First-principles data

Fe4CoGa2 (space group R-3m)
functional: DFT (r2SCAN)
conventional cell volume (hexagonal axes, Z = 3): 254.5 Å³

YCoGa₅ (space group P4/mmm, #123)
functional: DFT (r2SCAN)
conventional cell volume: 118.5 Å³
number of atoms in the cell: 7

RbKBi₂O₄ (space group C2, #5)
functional: DFT-PBE
conventional cell volume (16 atoms): 346.4 Å³

Cu₅Si₃ (space group P2₁/m, #11)
functional: DFT (r2SCAN)
conventional cell volume (Z = 10): 1054 Å³
volume per atom: 13.18 Å³

TiWZrC₂ (space group R3m, #160)
functional: DFT (r2SCAN)
conventional cell volume (hexagonal axes): 192.4 Å³
number of atoms in the cell: 15

LuBiS₃ (space group P2₁3, #198)
functional: r2SCAN+rVV10
conventional cell volume: 510.6 Å³
number of atoms in the cell: 20

magnesium indium selenide (space group R3̄m, #166)
functional: r2SCAN+rVV10
conventional cell volume (hexagonal axes): 569.9 Å³
number of formula units Z: 3

ZrMoRu₂N₂ (space group P4mm, #99)
functional: MACE-MPA-0 (machine-learned potential)
conventional cell volume: 78.15 Å³
number of formula units Z: 1

In₃S₄ (space group P4̄3m, #215)
functional: HSE12s
conventional cell volume (7 atoms): 196.4 Å³

ordered MgS₀.₈Se₀.₂ (space group R3m, #160)
functional: MACE-MPA-0 (machine-learned potential)
conventional cell volume (hexagonal axes, 30 atoms): 720.7 Å³

Ca₃Al₂GaSi₂TaO₁₄ (space group C2, #5)
functional: hybrid DFT (HSE06)
conventional cell volume: 556.2 Å³
number of atoms in the cell: 46
volume per atom: 12.09 Å³

FeTe (space group I-4m2)
functional: DFT (r2SCAN)
conventional cell volume: 112.4 Å³
number of atoms in the cell: 4

Lu2C (space group P-3m1)
functional: DFT (LDA)
conventional cell volume: 58.07 Å³
number of formula units Z: 1

KAg₃Te₂ (space group C2/m, #12)
functional: r2SCAN+rVV10
conventional cell volume: 649.9 Å³
number of formula units Z: 4

SnSi5C4Ge2 (space group Pmm2)
functional: DFT-PBE
conventional cell volume (12 atoms): 175.2 Å³

D019 titanium trialuminide
functional: PET-OMat-S (machine-learned potential)
conventional cell volume: 127.5 Å³
number of formula units Z: 2
volume per atom: 15.94 Å³

CaLa₂Au (space group P4mm, #99)
functional: DFT (r2SCAN)
conventional cell volume: 129.4 Å³
number of formula units Z: 1

GaAlCl₆ (space group Cm, #8)
functional: r2SCAN+D4
conventional cell volume: 462.9 Å³
number of formula units Z: 2

WMo₃S₆Se₂ (space group Cm, #8)
functional: PET-OMAD-S+D3(BJ) (machine-learned potential)
conventional cell volume: 406.7 Å³
number of formula units Z: 2

B1 strontium oxide
functional: vdW-DF3-opt2
conventional cell volume: 136.3 Å³
number of formula units Z: 4

Hf₃TiCN₃ (space group Pmmm, #47)
functional: DFT (r2SCAN)
conventional cell volume (Z = 1): 91.00 Å³

HgCdSe₂ (space group P4̄m2, #115)
functional: r2SCAN+rVV10
conventional cell volume: 114.8 Å³
number of formula units Z: 1
volume per atom: 28.69 Å³

SrCaPb4Sn2Te8 (space group I4/mmm)
functional: hybrid DFT (HSE06)
conventional cell volume: 1094 Å³
number of formula units Z: 2

CeRhGe₃ (space group I4mm, #107)
functional: DFT (r2SCAN)
conventional cell volume (Z = 2): 195.0 Å³